{"compound": "WPd4", "space_group": "I4/m", "method": "WC", "density of states N(E) averaged over approximately E_F ± 0.2 eV [states/eV per atom]": 0.750}
{"compound": "Os2Ir", "space_group": "C2/m", "system": "on the lattice of Fe2Ir", "method": "DFT-LDA", "remark": "doubtful: a control may not isolate what it is meant to, or may not be quite as described", "density of states N(E) averaged over approximately E_F ± 0.2 eV [states/eV per atom]": 0.694}
{"compound": "Sc2Au4ZnGa", "space_group": "R-3m", "system": "(11-20) surface, 11.5 Å film", "method": "r2SCAN+SOC", "density of states N(E) averaged over approximately E_F ± 0.2 eV [states/eV per atom]": 0.485}
{"compound": "AlSn2MgSr", "space_group": "I-4m2, #119", "method": "GGA-PBEsol", "density of states N(E) averaged over approximately E_F ± 0.2 eV [states/eV per atom]": 0.329, "direction-averaged Drude plasma frequency [eV]": 4.385, "Drude ħω_p (ab-plane component) [eV]": 3.344, "ħω_p,c [eV]": 5.944, "direction-averaged resistivity scaling figure of merit (ρ_0λ) [10⁻¹⁶ Ω m²]": 21.34, "in-plane ρλ product [10⁻¹⁶ Ω m²]": 32.61}
{"compound": "Pb4Sc2Y", "space_group": "Immm, #71", "method": "WC", "density of states N(E) averaged over approximately E_F ± 0.2 eV [states/eV per atom]": 0.578}
{"compound": "MoSnSe4", "space_group": "C2/m, #12", "method": "rVV10", "density of states N(E) averaged over approximately E_F ± 0.2 eV [states/eV per atom]": 0.640}
{"compound": "BiGaS2", "space_group": "P2/c, #13", "method": "r²SCAN", "density of states N(E) averaged over approximately E_F ± 0.2 eV [states/eV per atom]": 0.111}
{"compound": "Sr2CdPBi", "space_group": "P4/mmm, #123", "method": "r²SCAN", "density of states N(E) averaged over approximately E_F ± 0.2 eV [states/eV per atom]": 0.213}
{"compound": "BaNiCu2", "space_group": "R3m", "method": "r²SCAN", "density of states N(E) averaged over approximately E_F ± 0.2 eV [states/eV per atom]": 0.548, "mean Fermi speed [10⁵ m/s]": 5.054}
{"compound": "ZnLaSi", "space_group": "P-6m2, #187", "system": "+1% biaxial strain parallel to (0001)", "method": "GGA-PBEsol", "density of states N(E) averaged over approximately E_F ± 0.2 eV [states/eV per atom]": 0.868, "mean Fermi speed [10⁵ m/s]": 2.855, "strain energy E_s [meV/atom]": 2.470, "mean in-plane stress σ_∥ (positive = tensile) [GPa]": 1.830}
{"compound": "ZnMgLa2N", "space_group": "P4/mmm, #123", "system": "under an applied pressure of 4.5 GPa", "method": "rMS-RPBEl", "density of states N(E) averaged over approximately E_F ± 0.2 eV [states/eV per atom]": 0.690}
{"compound": "NiCoSi", "space_group": "P6_3/mmc, #194", "method": "GGA-PBEsol", "remark": "doubtful: the average over energy may be far from the value at the Fermi level itself, and can even change the other way", "density of states N(E) averaged over approximately E_F ± 0.2 eV [states/eV per atom]": 0.728}